First-principles data

Q: What does r²SCAN+rVV10 give for a vertical YOBr/GeI$_2$ heterostructure of monolayers?
A: The E$_b$ is 9.88 meV/Å², the interface spacing is 3.67 Å and the interfacial dipole is -0.0264 eV.